DFT results

At the r2SCAN+rVV10 level, TiS2/single-layer WSSe (Se side down) shows a rigid work of separation of 0.297 J/m², a monolayer–substrate separation of 3.382 angstrom, a work function Φ of the contact of 5.940 eV and a shift of the vacuum level caused by the 2D overlayer of 0.020 eV.

According to r2SCAN + spin-orbit coupling, BiZnO3 (R3, no. 146) (remark: The undoped crystal's own electrons and holes change the coefficient by 10 μV/K or more up to 10¹⁸ per cm³ at 600 K and up to 10¹⁹ at 900 K, and the second set's often at heavier doping and lower temperature too. Those values, of which some even have their sign reversed, hang on the gap, and on giving electrons and holes the same relaxation time. r2SCAN usually makes a gap too narrow. HSE06 gives these bands a gap of 1.46 eV) has an undoped Seebeck coefficient at 600 K in the density-of-states scattering model of -651 uV/K and an undoped Seebeck coefficient at 900 K in the density-of-states scattering model of -446 uV/K.

According to r2SCAN with HSE06 band edges, a Sb_As center in SbO(AsO4) (P212121, no. 19) has a number of unpaired electrons in the +1 charge state of 1 and a number of unpaired electrons in the 0 charge state of 0.00.

At the r2SCAN+rVV10 shifted to the HSE06 gap level, KThSb2Se6 (P21/c) shows a n at 589 nm along the indicatrix axis 26° from the crystallographic c axis of 3.95, a real part of the refractive index for E ∥ b at 589 nm of 3.75 and a refractive index at 589 nm in a direction 24° from the a axis of 4.43.